Crystal, Symmetry, System, Theory, Remark, Result
Hf₂MnAu, P4/mmm, -, PBEsol+DMFT, -, electronic heat capacity coefficient γ 7.264 mJ/(mol K²)
ScBe₅, P6/mmm, -, r2SCAN meta-GGA, -, vibrational entropy (50 K) 1.2 J/(mol K); vibrational entropy (100 K) 8.4 J/(mol K); vibrational entropy (200 K) 38.4 J/(mol K); vibrational entropy (298 K) 73.2 J/(mol K); vibrational entropy (600 K) 157.8 J/(mol K); vibrational entropy (1000 K) 229.2 J/(mol K)
Ba₄PdZn, C2/c, -, r2SCAN meta-GGA, -, energy above hull 74 meV/atom; cohesive energy 2.52 eV/atom; states at Fermi level 0.74 per eV per atom; unenhanced Sommerfeld coefficient 10.56 mJ/(mol K²); density 4.45 g/cm³
YCrIrO₆, P3̄1c, -, r²SCAN+U, -, vibrational entropy (50 K) 9.9 J/(mol K); vibrational entropy (100 K) 38.7 J/(mol K); vibrational entropy (200 K) 105.3 J/(mol K); vibrational entropy (298 K) 165.6 J/(mol K); vibrational entropy (600 K) 299.7 J/(mol K); vibrational entropy (1000 K) 408.6 J/(mol K)
Sc3Pd4P4, Immm, -, r2SCAN meta-GGA, -, energy above hull 93 meV/atom; cohesive energy 4.91 eV/atom; states at Fermi level 0.27 per eV per atom; unenhanced Sommerfeld coefficient 7.0 mJ/(mol K²); density 6.58 g/cm³
PtAl with 1/12 substitution of Pt atoms by Zn, -, -, r2SCAN meta-GGA, -, volume change on forming from the elements -6.21 %; heat of formation -1.034 eV/atom; energy above competing phases 0.029 eV/atom
HfTa2NbC4, P2/m, -, r2SCAN meta-GGA, -, energy above hull 11 meV/atom; cohesive energy 8.19 eV/atom; states at Fermi level 0.30 per eV per atom; unenhanced Sommerfeld coefficient 5.60 mJ/(mol K²); density 12.36 g/cm³; formation energy with spin-orbit coupling -0.793 eV/atom
Zn₃P₂S₈, P4̄n2, -, r2SCAN meta-GGA, -, vibrational entropy (50 K) 38 J/(mol K); vibrational entropy (100 K) 113 J/(mol K); vibrational entropy (200 K) 250 J/(mol K); vibrational entropy (298 K) 354 J/(mol K); vibrational entropy (600 K) 562 J/(mol K); vibrational entropy (1000 K) 723 J/(mol K)
W₃TiC₂Ge₂, P3m1, -, PBEsol+DMFT, -, electronic heat capacity coefficient γ 6.888 mJ/(mol K²)
Nb₃Ni₆Al₂, Im3̄m, -, r2SCAN meta-GGA, -, energy above hull 44 meV/atom; cohesive energy 5.31 eV/atom; states at Fermi level 0.82 per eV per atom; unenhanced Sommerfeld coefficient 21.2 mJ/(mol K²); density 7.97 g/cm³
"melt-quenched amorphous SiAlON (28.8 at.% Si, 13 at.% Al, 20.4 at.% O and 37.8 at.% N)", -, -, r²SCAN+rVV10, a learned potential made the glass, vibrational entropy at 300 K 1.35 k_B per atom; zero-point energy 105 meV/atom
TiPdS₂, P6̄m2, -, PBEsol+DMFT, -, electronic heat capacity coefficient γ 11.396 mJ/(mol K²)
MgAg₅, P6̄2m, -, r2SCAN meta-GGA, -, energy above hull 7 meV/atom; cohesive energy 2.76 eV/atom; states at Fermi level 0.27 per eV per atom; unenhanced Sommerfeld coefficient 3.84 mJ/(mol K²); density 8.96 g/cm³
Sc3Mg3PdGe2, P-62m, -, r2SCAN meta-GGA, -, energy above hull 0.0 meV/atom; cohesive energy 3.95 eV/atom; states at Fermi level 0.25 per eV per atom; unenhanced Sommerfeld coefficient 5.22 mJ/(mol K²); density 4.41 g/cm³
GaTi₄Se₈, F4̄3m, -, r2SCAN meta-GGA, -, energy above hull 0.0 meV/atom; cohesive energy 4.45 eV/atom; states at Fermi level 0.20 per eV per atom; unenhanced Sommerfeld coefficient 6.2 mJ/(mol K²); density 5.13 g/cm³
Ti₂Cu₃, Cmcm, under +1.5% shear between [001] and [100], PBEsol+DMFT, -, electronic heat capacity coefficient γ 30.265 mJ/(mol K²)
SrRh₂Ga₂, I4/mmm, -, PBEsol+DMFT, -, electronic heat capacity coefficient γ 3.175 mJ/(mol K²)
La₂Ni₂Cu₃, C2/m, -, r2SCAN meta-GGA, -, energy above hull 28 meV/atom; cohesive energy 4.32 eV/atom; states at Fermi level 0.56 per eV per atom; unenhanced Sommerfeld coefficient 9.31 mJ/(mol K²); density 7.30 g/cm³
Ba₃PbRhO₆, R3̄c, -, r2SCAN meta-GGA, -, energy above hull 3 meV/atom; cohesive energy 4.99 eV/atom; states at Fermi level 0.32 per eV per atom; unenhanced Sommerfeld coefficient 8.2 mJ/(mol K²); density 7.44 g/cm³; formation energy with spin-orbit coupling -2.114 eV/atom
MnCo₃, Fm3̄m, temperature: 300, "self-consistent phonons (a learned potential corrected by PBEsol, on DFT's structure as the potential relaxed it when warm)", -, "vibrational entropy at 300 K by SCPH in a potential corrected to PBEsol 111.2 J/(mol K); temperature from which it is stable by SCPH in a potential corrected to PBEsol 0.0 K; anharmonicity σ, without zero-point motion, at 300 K by SCPH in a potential corrected to PBEsol 0.17"
NaBa₃Tc₂O₉, P3̄m1, -, r2SCAN meta-GGA, -, energy above hull 0.0 meV/atom; cohesive energy 5.41 eV/atom; states at Fermi level 0.22 per eV per atom; unenhanced Sommerfeld coefficient 7.8 mJ/(mol K²); density 6.24 g/cm³
CaFeAl₃, Pm3̄m, -, r2SCAN meta-GGA, -, energy above hull 140 meV/atom; cohesive energy 3.69 eV/atom; states at Fermi level 0.22 per eV per atom; unenhanced Sommerfeld coefficient 2.60 mJ/(mol K²); density 3.12 g/cm³
TaV₃Cr₂Co₂, I4mm, -, PBEsol+DMFT, -, electronic heat capacity coefficient γ 29.320 mJ/(mol K²)
LaSc₃Au₂, Pmc2₁, -, r2SCAN meta-GGA, -, energy above hull 62 meV/atom; cohesive energy 4.45 eV/atom; states at Fermi level 0.84 per eV per atom; unenhanced Sommerfeld coefficient 11.94 mJ/(mol K²); density 7.83 g/cm³; formation energy with spin-orbit coupling -0.680 eV/atom